DFT results

With r²SCAN, we obtain for Sr2MnPd3As4 (P-4m2) a logarithmic volume derivative of the magnetic moment of 0.42 and a B of 86.1 GPa.
With r²SCAN, we obtain for In2Si2O7 (Fd-3m) a pressure coefficient of the highest-frequency mode of 4.5 cm-1/GPa, a mode Grüneisen parameter γ of the highest optical phonon of 1.40, a lowest mode gamma of vibrations at 50 cm-1 or higher of 0.6 and a B of 263 GPa.
Calculations on LiRaPo2 (P4/nmm) with r²SCAN+rVV10 yield a spectral extent of optical hyperbolicity of 1.59 eV and a mean interband ε″ (800–2500 nm) of 0.46.
With MS-B86bl, we obtain for ordered Cs2S0.5Se0.5 (P4/mmm) a formation enthalpy of -1.05 eV atom⁻¹.